DFT results

With AM05, we obtain for Au6Rb4Cs2Sb3As (Pm) a mixing energy relative to CsRb2Au3Sb2 and CsRb2Au3As2 in the R-3m structure of 1.624 meV per atom.